Simulation summary

With DFT-r2SCAN, we obtain for Eu2 Si1 (Pnma) a DOS at the Fermi level of 0.26 per eV per atom.

Calculations on Pd5 Pt2 V1 (Pbam) with DFT-r2SCAN yield a DOS at the Fermi level of 0.96 per eV per atom.

Calculations on full-Heusler Co₂ZrSn with DFT-r2SCAN yield a DOS at the Fermi level of 0.19 per eV per atom.

With DFT-r2SCAN, we obtain for La2Ni3ZnSi4 (P-4m2) a DOS at the Fermi level of 0.39 per eV per atom.